DFT results

We ran r²SCAN on Rb2SrSn2S4 (space group C2/m, #12) and found that its volume of the unit cell is 550.2 Å³ and its number of atoms in the cell is 18.

When VRu3B (space group Pm-3m, #221) is calculated with SevenNet-0 (machine-learned potential), the volume of the unit cell (Z = 1) is 65.40 Å³.